We ran DFT-HSE06 on In2ScN3 (P-3m1) (on the lattice of In2AlN3) and found that its theoretical band gap is 2.83 eV. When Cs2MnSnTe4 (I-42m, #121) is calculated with DFT-r2SCAN, the theoretical band gap is 1.20 eV. We ran r2SCAN+rVV10 on Ca3Tl (Fm-3m) and found that its theoretical band gap is 0.00 eV. When GeSiC2 (P-6m2) is calculated with PBE+D3, the theoretical band gap is 1.57 eV.